Calculated properties

With r2SCAN, we obtain for ordered Ba$_{0.5}$Ca$_{0.5}$O [Pnma, #62] a r2SCAN band gap before spin-orbit correction of 3.30 eV.